Q: What does LDA give for a 2D slab of TiS₂ [No. 194] (N = 2 layers)?
A: The cleavage energy is 0.35 J/m2.